First-principles data

| compound | symmetry | functional | remark | result |
|---|---|---|---|---|
| Sb5Se4 | I4/m | r²SCAN | - | unit cell volume 543.0 Å³; number of formula units Z 2; volume per atom 30.17 Å³ |
| SrAsH | No. 11 | GGA-PBEsol | - | unit-cell volume 128.2 Å³; number of formula units Z 2; volume per atom 21.36 Å³ |
| Zr6CO2 | No. 162 | vdW-DF3-opt1 | - | volume of the conventional unit cell (9 atoms) 143.4 Å³; volume per atom 15.93 Å³ |
| SiO2 | Pna21 | non-SCC DFTB (tight binding) | - | conventional cell volume (12 atoms) 167.2 Å³ |
| Rb2SbCl6 | Fm-3m | PET-OMat-S (machine-learned potential) | - | conventional cell volume 1151 Å³; number of atoms in the cell 36 |
| Ag8Al | No. 139 | SevenNet-l3i5 (machine-learned potential) | - | unit cell volume 318.0 Å³; number of atoms in the cell 18 |
| Y2SiS | No. 141 | vdW-DF | - | volume of the unit cell (Z = 4) 384.6 Å³; volume per atom 24.03 Å³ |
| Sn2Ge2STe2Se | No. 6 | r²SCAN+rVV10 | - | volume of the unit cell 220.2 Å³; number of formula units Z 1 |
| Pd2AgCu3 | No. 70 | EAM (force field) | - | conventional cell volume 667.0 Å³; number of formula units Z 8 |
| Al4Ge3O12 | No. 62 | HSE | - | unit-cell volume 870.2 Å³; number of formula units Z 4 |
| GeSnC | No. 46 | HSE | - | volume of the conventional unit cell (Z = 4) 216.4 Å³; volume per atom 18.03 Å³ |
| YRh | No. 63 | GGA-PBE | - | cell volume V 170.9 Å³; number of formula units Z 4 |
| Ca2LaNbO6 | No. 148 | WC | - | cell volume (hexagonal axes) 430.2 Å³; number of atoms in the cell 30 |
| Al5TiO9 | P-1 | r²SCAN | - | unit cell volume (Z = 2) 265.2 Å³ |
| NiNb2O6 | P42/mnm | r²SCAN | - | unit cell volume 202.7 Å³; number of atoms in the cell 18 |
| GaAlP2 | No. 156 | CHGNet 0.3.0 (machine-learned potential) | - | cell volume 83.43 Å³; number of formula units Z 1 |
| MnFeNi | No. 107 | PET-OMat-S (machine-learned potential) | not the ground state | cell volume V (6 atoms) 67.84 Å³ |
| cubic antiperovskite Ca3NAs | - | r²SCAN | - | unit-cell volume (Z = 1) 107.2 Å³ |
| GaAl3B2P6 | Cm | PET-OMat-S (machine-learned potential) | - | cell volume V 420.1 Å³; number of atoms in the cell 24 |
| Ru3AlSb4 | P2/m | r²SCAN+rVV10 | - | cell volume (Z = 10) 1536 Å³ |
| Ta6AgAu3 | No. 38 | GGA-PBEsol | doubtful: it relaxed to a cell whose proportions differ from the given one's by over 8% | volume of the conventional unit cell (Z = 2) 344.0 Å³; volume per atom 17.20 Å³ |
| Ag2Cu4Al | R3m | EAM (force field) | - | unit cell volume (hexagonal axes) 302.0 Å³; number of formula units Z 3 |
| W2OsB | No. 19 | GGA-PBE | - | conventional cell volume 208.5 Å³; number of formula units Z 4 |
| RbH (rubidium hydride) | No. 194 | optB88-vdW | - | volume of the unit cell (4 atoms) 97.18 Å³ |